Calculated properties

Within DFT (r2SCAN), Mg on Cu's site next to a vacancy of O in Cu2O [Pn-3m] (remark: the host may rearrange around Mg_Cu(-1)) is found to have an E_bind (energy released on pairing) for (Mg_Cu-v_O) (q = -1) formed from Mg_Cu (q = -1) + v_O (q = 0) of 0.43 eV.

CaPd(PO4)2 [P-3] was studied in DFT (r2SCAN), where its ΔE_f equals -2.09 eV per atom.